Computed values

Mg2Rh4GaGe [No. 123] | r2SCAN | unit cell volume 110.6 Å³ | number of formula units Z 1 | volume per atom 13.83 Å³
Cs4(OCN)Cl3 [No. 107] | r2SCAN | unit cell volume 616.2 Å³ | number of atoms in the cell 20 | volume per atom 30.81 Å³
Mg3Si2 [No. 96] | PET-MAD-S 1.6 (machine-learned potential) | unit cell volume 375.3 Å³ | number of atoms in the cell 20
AgGaGe2O6 [No. 15] | r2SCAN | unit cell volume 470.4 Å³ | number of atoms in the cell 40 | volume per atom 11.76 Å³